First-principles data

At the r2SCAN level, intermetallic RuIn₃ (P4₂/mnm, #136) shows an average Ru Bader charge of -0.86 e and an average In Bader charge of 0.29 e.

According to r2SCAN, yttrium cobalt telluride (Y₂Co₂Te) (P6₃/mmc, #194) has an average Y Bader charge of 1.71 e, an average Co Bader charge of -1.02 e and an average Te Bader charge of -1.37 e.

At the r2SCAN level, intermetallic SrPd₂Au₁₀ (Fmmm, #69) shows an average Sr Bader charge of 1.52 e, an average Pd Bader charge of -0.02 e and an average Au Bader charge of -0.15 e.

At the r2SCAN+rVV10 level, InIrBr6 (C2) shows an average In Bader charge of 1.47 e, an average Ir Bader charge of 0.70 e and an average Br Bader charge of -0.36 e.

At the r2SCAN+U level, Sr2MnRhO6 (I4/m) shows an average Sr Bader charge of 1.63 e, an average Mn Bader charge of 1.99 e, an average Rh Bader charge of 1.63 e and an average O Bader charge of -1.15 e.

According to r2SCAN+U, strontium titanium molybdenum oxide (Sr₅Ti₄MoO₁₅) (Cmmm, #65) has an average Sr Bader charge of 1.63 e, an average Ti Bader charge of 2.37 e, an average Mo Bader charge of 2.35 e and an average O Bader charge of -1.33 e.

According to r2SCAN, ordered Sc₃CSe₀.₅S₁.₅ (C2/m, #12) has an average Sc Bader charge of 1.71 e, an average C Bader charge of -2.25 e, an average Se Bader charge of -1.38 e and an average S Bader charge of -1.46 e.

At the r2SCAN level, intermetallic VNiZn (Pmmn, #59) shows an average V Bader charge of 0.62 e, an average Ni Bader charge of -0.69 e and an average Zn Bader charge of 0.07 e.